formula; symmetry; theory; maximum n³r/ε with ε along the applied field [pm/V]
lutetium pyrosilicate; P43212; r2SCAN; 0.02